We ran r²SCAN+rVV10 on the neutral Bi vacancy (V_Bi) in K2BiS2 (P-1, no. 2) (Bi-rich) and found that its E_form is 1.53 eV.
We ran PBEsol on the neutral Zn vacancy (V_Zn) (next to 1 Pt and 2 Zn) in La3Pt2Zn4 (C2/m, no. 12) (27-atom cell, from the pure elements) and found that its E_form is 1.11 eV.
We ran r2SCAN on a neutral Mo vacancy in CaMoB3 (P21/m) (Mo-rich) and found that its E_form is 4.14 eV.
We ran r²SCAN+rVV10 on a neutral Ag vacancy in AgGaTeSe (Cc) (Ag-rich) and found that its E_form is 0.42 eV.
When a neutral Ge vacancy (9-fold site) in Ti5Ge3 (Fmmm) (32-atom cell, Ti-rich) is calculated with MACE-MPA-0 (machine-learned potential), the E_form is 1.14 eV.
When the neutral vanadium vacancy (Vac_V) in V2SnO6 (P-31m, no. 162) (27-atom cell, from the pure elements) is calculated with AM05 (remark: doubtful: it includes the strain energy of another functional's geometry), the E_form is 3.82 eV.
When the neutral Cr vacancy (V_Cr) in Y3Mg2CrS8 (R-3m, no. 166) (Cr-rich) is calculated with r2SCAN, the E_form is 5.22 eV.
When the neutral Sn vacancy (V_Sn) (site 1 of 2) in ordered Sn0.125Ge0.875 (Pm, no. 6) (32-atom cell, Ge-rich) is calculated with PET-MAD-S 1.6 (machine-learned potential), the E_form is 2.70 eV.